Compound & Symmetry & Functional & Result \\
\hline
lutetium manganite (LuMnO₃) & Pnma, #62 & r²SCAN+U & average phonon frequency of the Lu atoms 126 1/cm; average phonon frequency of the Mn atoms 293 1/cm; average phonon frequency of the O atoms 423 1/cm \\
SnMgCu₂Te₄ & P4̄2m, #111 & r²SCAN+rVV10 & average phonon frequency of the Cu atoms 123 1/cm; average phonon frequency of the Mg atoms 237 1/cm; average phonon frequency of the Sn atoms 124 1/cm; average phonon frequency of the Te atoms 109 1/cm \\
EuMg2Bi2 & P-3m1 & r²SCAN+rVV10 & average phonon frequency of the Eu atoms 75 1/cm; average phonon frequency of the Mg atoms 205 1/cm; average phonon frequency of the Bi atoms 75 1/cm \\
Nb₂Se & C2/m, #12 & r²SCAN & average phonon frequency of the Nb atoms 172 1/cm; average phonon frequency of the Se atoms 172 1/cm \\
VZrBa₂O₆ & I4/mmm, #139 & r²SCAN+U & average phonon frequency of the Ba atoms 112 1/cm; average phonon frequency of the Zr atoms 223 1/cm; average phonon frequency of the V atoms 295 1/cm; average phonon frequency of the O atoms 377 1/cm \\
λ-manganese dioxide & - & r²SCAN+U & average phonon frequency of the Mn atoms 341 1/cm; average phonon frequency of the O atoms 498 1/cm \\
Ag2CdSnTe3S & Cm & r²SCAN+rVV10 & mean phonon frequency 116 1/cm; ΘD from the first moment of the phonon DOS 223 K; width of the largest phonon bandgap 49 1/cm; phonon zero-point energy EZP 21.6 meV/atom; heat capacity per unit mass at constant volume and 298 K 0.223 J g⁻¹ K⁻¹ \\
CrInSbO₆ & P4₂nm, #102 & r²SCAN+U & average phonon frequency of the In atoms 180 1/cm; average phonon frequency of the Cr atoms 322 1/cm; average phonon frequency of the Sb atoms 226 1/cm; average phonon frequency of the O atoms 455 1/cm \\
Mn5SnO12 & C2/m & r²SCAN+U+rVV10 & average phonon frequency of the Mn atoms 332 1/cm; average phonon frequency of the Sn atoms 199 1/cm; average phonon frequency of the O atoms 491 1/cm \\
HgZnSeS & R3m & r²SCAN+rVV10 & average phonon frequency of the Hg atoms 59 1/cm; average phonon frequency of the Zn atoms 144 1/cm; average phonon frequency of the Se atoms 154 1/cm; average phonon frequency of the S atoms 255 1/cm \\
Er2O2Se & P-3m1 & r²SCAN & average phonon frequency of the Er atoms 136 1/cm; average phonon frequency of the O atoms 421 1/cm; average phonon frequency of the Se atoms 158 1/cm \\
Bi2MnS4 & Fd-3m & r²SCAN+rVV10 & average phonon frequency of the Bi atoms 75 1/cm; average phonon frequency of the Mn atoms 152 1/cm; average phonon frequency of the S atoms 203 1/cm \\
Zr2Pd2InBi & I-42d & r²SCAN & average phonon frequency of the Zr atoms 159 1/cm; average phonon frequency of the Pd atoms 145 1/cm; average phonon frequency of the In atoms 133 1/cm; average phonon frequency of the Bi atoms 103 1/cm \\
YRh4B4 & P42/nmc & r²SCAN & average phonon frequency of the Y atoms 139 1/cm; average phonon frequency of the Rh atoms 168 1/cm; average phonon frequency of the B atoms 455 1/cm \\
EuRbI₃ & Cmcm, #63 & r²SCAN+rVV10 & average phonon frequency of the Rb atoms 64 1/cm; average phonon frequency of the Eu atoms 80 1/cm; average phonon frequency of the I atoms 64 1/cm \\
Al₂CdSeS₃ & P1, #1 & r²SCAN & average phonon frequency of the Cd atoms 98 1/cm; average phonon frequency of the Al atoms 327 1/cm; average phonon frequency of the Se atoms 151 1/cm; average phonon frequency of the S atoms 255 1/cm \\
HgNaPO₄ & Cmcm, #63 & r²SCAN & average phonon frequency of the Na atoms 196 1/cm; average phonon frequency of the Hg atoms 85 1/cm; average phonon frequency of the P atoms 617 1/cm; average phonon frequency of the O atoms 481 1/cm \\
LiCs₂PO₄ & Cmc2₁, #36 & r²SCAN & average phonon frequency of the Cs atoms 69 1/cm; average phonon frequency of the Li atoms 416 1/cm; average phonon frequency of the P atoms 623 1/cm; average phonon frequency of the O atoms 459 1/cm \\